Simulation summary

PbCl2-type tin dichloride
functional: LAK
unit cell volume: 340.3 Å³
number of formula units Z: 4
volume per atom: 28.36 Å³

BaGa2GeO6 [R-3]
functional: SevenNet-l3i5 (machine-learned potential)
unit cell volume (hexagonal axes, Z = 3): 434.0 Å³
volume per atom: 14.47 Å³

tetragonal Cr4Mo [I4/m, No. 87]
functional: DFT-PBEsol
unit cell volume (10 atoms): 120.6 Å³

galena (PbS) [Fm-3m]
functional: vdW-DF-cx
unit cell volume (Z = 4): 212.0 Å³

tetragonal CuAlCl4 (cuprous aluminum chloride) [I-4, No. 82]
functional: DFT-HSE06
unit cell volume: 333.7 Å³
number of formula units Z: 2

Co2NiSi6 [P-3m1]
functional: GFN1-xTB (tight binding)
unit cell volume: 125.9 Å³
number of formula units Z: 1

ReO3-type aluminum trifluoride
functional: DFT-PBEsol
unit cell volume: 46.97 Å³
number of formula units Z: 1
volume per atom: 11.74 Å³

Al2O3 [Fdd2]
functional: PET-OMat-S (machine-learned potential)
unit cell volume: 344.2 Å³
number of atoms in the cell: 40
volume per atom: 8.605 Å³

vanadium aluminium carbide MAX phase
functional: DFT-PBEsol
unit cell volume: 93.46 Å³
number of formula units Z: 2
volume per atom: 11.68 Å³

D03 GaFe3
functional: AM05
unit cell volume: 181.3 Å³
number of formula units Z: 4

trigonal Ti3SrBa2O9 [P-3m1, No. 164]
functional: SevenNet-l3i5 (machine-learned potential)
unit cell volume (Z = 1): 192.8 Å³

Ta [R-3m]
functional: EAM (force field)
unit cell volume (hexagonal axes, 9 atoms): 159.7 Å³

rhombohedral Sr3As2O8 [R-3m, No. 166]
functional: rev-vdW-DF2
unit cell volume (hexagonal axes): 550.0 Å³
number of formula units Z: 3

Mo4Cr5 [I4/mmm]
functional: DFT-r2SCAN
unit cell volume: 254.7 Å³
number of formula units Z: 2
volume per atom: 14.15 Å³

full-Heusler TiRu2Ge
functional: revPBE
unit cell volume: 227.7 Å³
number of formula units Z: 4
volume per atom: 14.23 Å³

trigonal HgCdMgS3 [P3m1, No. 156]
functional: r²SCAN+rVV10
unit cell volume (Z = 1): 146.5 Å³

rhombohedral YSbCl6 [R-3, No. 148]
functional: r²SCAN+rVV10
unit cell volume (hexagonal axes, 24 atoms): 651.6 Å³

Sc2CdS4 thiospinel
functional: vdW-DF3-opt2
unit cell volume (56 atoms): 1233 Å³

tetragonal AlNi2Sc3 [P4/mmm, No. 123]
functional: DFT-r2SCAN
unit cell volume: 101.3 Å³
number of atoms in the cell: 6

TaNbAl4 [P2]
functional: DFT-PBE
unit cell volume (18 atoms): 303.8 Å³

rhombohedral Al3LaGe3 [R-3, No. 148]
functional: DFT-r2SCAN
unit cell volume (hexagonal axes, 42 atoms): 988.7 Å³

FeZnSb2 [P-3m1]
functional: DFT-r2SCAN
unit cell volume (4 atoms): 82.64 Å³
volume per atom: 20.66 Å³

rhombohedral Ni3CuRb2F12 [R-3m, No. 166]
functional: PBE+U
unit cell volume (hexagonal axes, Z = 3): 805.1 Å³

L12 Co3Nb
functional: PET-OMat-S (machine-learned potential)
unit cell volume (Z = 1): 48.41 Å³

rhombohedral Sn3Te4 [R-3m, No. 166]
functional: DFT-PBEsol
unit cell volume (hexagonal axes, Z = 3): 645.5 Å³

trigonal TiO2 (titanium(IV) oxide) [P3121, No. 152]
functional: SevenNet-0 (machine-learned potential)
unit cell volume: 172.8 Å³
number of atoms in the cell: 9

monoclinic B3PAsSb [Cm, No. 8]
functional: DFT-PBEsol
unit cell volume: 170.0 Å³
number of formula units Z: 2

monoclinic C6H2F4 (tetrafluorobenzene) [P21/c, No. 14]
functional: vdW-DF2
unit cell volume (Z = 2): 274.6 Å³

GaIn3N3As [P3m1]
functional: DFT-r2SCAN
unit cell volume (Z = 1): 137.2 Å³

orthorhombic Mn2W2SiB4 [Immm, No. 71]
functional: DFT-r2SCAN
unit cell volume (Z = 2): 174.4 Å³

monoclinic VHgAgO4 [P21/c, No. 14]
functional: DFT-r2SCAN
unit cell volume (Z = 4): 406.8 Å³

η-Cu2In [P63/mmc]
functional: DFT-PBEsol
unit cell volume (6 atoms): 88.11 Å³